We ran HSE on WCu2O5 (C2/m) and found that its volume is 13.9 A^3/atom.
When Ge substituting for Si in NiSiP2 (P3m1) (1 in 9) is calculated with GGA-PBEsol, the substitutional energy is 0.36 eV.
When PtMnHf2 (P4/mmm) is calculated with r²SCAN (remark: metallic, and in good metals electrons carry most of the heat), the B/G ratio is 2.57, the vl is 4.36 km/s, the S-wave velocity VS is 2.21 km/s, the average sound velocity is 2.47 km/s, the Debye temperature θD is 287 K and the κ_min is 0.74 W/m-K.
We ran r²SCAN on GaRh4V3 (P21) and found that its DOS at the Fermi level is 0.47 per eV per atom.
We ran PBEsol+DMFT on RuNb3 (Fm-3m) and found that its largest lasting magnetic moment of any d shell in the paramagnetic regime is 0.118 μB, its largest unscreened (instantaneous) d-shell local moment is 1.727 μB and its ratio of the quasiparticle effective mass to the band mass is 1.116.
We ran r²SCAN on BaNa4O3 (Cc) and found that its ΔE_hull is 79 meV per atom, its E_coh per atom is 3.49 eV/atom and its D_calc is 3.24 g/cm³.
We ran r2SCAN+rVV10 on a neutral missing Sb atom (v_Sb) in ordered Ga0.5Al0.5Sb (R3m) (3a site (0, 0, 0.63), Sb-rich conditions) and found that its formation enthalpy is 3.58 eV.
We ran r2SCAN+rVV10 on In(101) on a TaN(10−11) (ε-TaN type) substrate and found that its interfacial cleavage energy is 1.67 J/m^2, its min(W_sep, 2γ_metal) is 1.03 J/m^2, its contact angle θ is 0 degrees and its interfacial distance is 1.84 Å.
When Ni3Zn2Ga2 (R-3m) is calculated with r²SCAN, the elastic constant C11 is 260 GPa, the elastic constant C12 is 120 GPa, the elastic constant C13 is 81.7 GPa, the elastic constant C33 is 219 GPa, the elastic constant C44 is 57.5 GPa and the elastic constant C14 is -1.0 GPa.
When Th2LiSi2 (P4/mbm) is calculated with r²SCAN, the L* is 79, the color coordinate a* is 0.00, the CIELAB b* is -1 and the CIELAB chroma is 1.
We ran HSE06 with spin-orbit coupling where it matters, averaged at 300 K, over all directions on CuPt-ordered Ga0.5Al0.5As (R3m) and found that its average hole effective mass (HSE06) is 0.47 mₑ.
We ran r²SCAN on the (101) surface of BaCu2Sb2 (I4/mmm) (ending in Sb over Cu, Ba and Sb) and found that its work function is 4.10 eV.
We ran r²SCAN on NiSmGe3 (Cmmm) and found that its shear modulus G is 72.3 GPa, its Young's modulus is 176 GPa, its Poisson ratio is 0.22, its D_calc is 7.75 g/cm³, its B is 104 GPa and its universal elastic anisotropy (AU) is 0.12.
When ilmenite KSbO3 is calculated with r2SCAN+SOC, the magnitude of the valence-band spin splitting is 0.00 meV, the VB spin-splitting coefficient α is 0.00 eV Å, the conduction-band spin splitting Δc is 0.00 meV and the k-linear conduction-band spin-splitting coefficient is 0.00 eV Å.
We ran HSE on YInNa2I6 (R3) and found that its volume is 42.2 A^3/atom.
When a neutral missing Sc atom (v_Sc) in ScCaSb (P4/nmm) (24-atom cell, chemical potentials of the pure elements) is calculated with GGA-PBEsol, the formation enthalpy is 1.25 eV.
We ran r²SCAN on MgNi2Sn (P63/mmc) and found that its resistivity–mean free path product along the worst axis is 13.0 ×10⁻¹⁶ Ω m².
When ordered Sn0.5Si0.5O2 (Cmmm) (15 GPa) is calculated with GW (G0W0@HSE06), the theoretical band gap is 5.93 eV.
We ran r²SCAN on Zn2Pt2CaSr (P-3m1) and found that its real part ε1 of the complex permittivity for 633 nm light is -4.2 and its ε″(633 nm) is 17.
We ran r²SCAN on ZnWNb2 (P4/mmm) and found that its DOS at the Fermi level is 0.33 per eV per atom.
We ran r²SCAN on Zn24Mg5 (I-43m) and found that its first-neighbor distance r(Zn–Zn) is 2.49 Å and its NN Mg–Zn separation is 2.73 Å.
We ran r2SCAN with HSE06 band edges on a N-on-Ga antisite (N_Ga) in ordered In0.25Ga0.75N (Cm) (Wyckoff site 2a, x = 0.5, y = 0, z = 0.5) (remark: further charges may be stable) and found that its emission bandwidth at 300 K for electron capture by a center of charge +2 is 0.41 eV.
We ran r2SCAN+U+rVV10 on MnLi2I5 (Cm) and found that its ΔE_hull is 100 meV per atom, its D_calc is 4.28 g/cm³ and its ΔHf (incl. SOC) is -0.891 eV/atom.
We ran r2SCAN+U on double perovskite FeSr2SbO6 (P21/c) and found that its ΔE_hull is 0.0 meV per atom, its D_calc is 5.97 g/cm³ and its ΔHf (incl. SOC) is -2.459 eV/atom.
When Cu3MgMn4O12 (Im-3) is calculated with r²SCAN, the Curie transition temperature is 225 K, the magnetic transition temperature from mean-field theory (MFT) is 320 K, the Curie–Weiss temperature is -256 K and the magnon bandwidth is 276 meV.
We ran PBEsol+D3(BJ) on AlHgZnKS4 (C2) (remark: doubtful: it includes the strain energy of another functional's geometry) and found that its mixing enthalpy with respect to I222 KHg2AlS4 and I222 KZn2AlS4 is 5.147 meV per atom.
When Pb6GeSi5 (P3m1) is calculated with GGA-PBEsol, the average DOS within approximately ±0.4 eV of the Fermi level is 0.348 states/eV per atom.
When a cubic Y3Al5O12(110)/cubic PbS(110) stack is calculated with r2SCAN+rVV10 with HSE06 band edges, the barrier height for holes going from Y3Al5O12 to PbS is -3.07 eV.
When SrCuZnAs2 (F222) (I-4m2 order) is calculated with r²SCAN, the length of lattice vector a is 5.673 Å, the lattice parameter b is 5.681 Å, the c lattice constant is 12.72 Å, the D_calc is 5.936 g/cm³ and the mean NN distance is 2.663 Å.
We ran Boltzmann equation in r2SCAN+rVV10 on HfOS (P213) (temperature: 300) and found that its average lattice thermal conductivity at 300 K (r2SCAN+rVV10) is 9.6 W/m-K, its r2SCAN BTE phonon thermal conductivity κph in the direction of poorest heat conduction at 300 K is 9.63 W/m-K, its κL anisotropy (max/min) at 300 K from the r²SCAN phonon BTE is 1.00, its mean relative spectral width of the phonon modes at 300 K from Boltzmann transport theory at the r²SCAN level is 0.71 % and its ratio of coherence conductivity κc to total lattice thermal conductivity κL at 300 K (BTE with the r2SCAN functional) is 1.22 %.
We ran HSE on NaVO(PO4) (Pnma) and found that its high-frequency dielectric constant is 3.30, its index of refraction (n) is 1.82, its double refraction is 0.170, its below-bandgap Fresnel reflectance is 0.084 and its electronic polarizability is 9.42 Å³ per formula unit.
When FeSr2H6 (Fm-3m) (T/K = 300) is calculated with r²SCAN, the 3rd-order/2nd-order force ratio in percent for thermal displacements with classical statistics is 18, the Γ_4ph as a percentage of Γ_total for heat-carrying phonons is 7 and the coherence contribution to lattice thermal conductivity in percent is 1.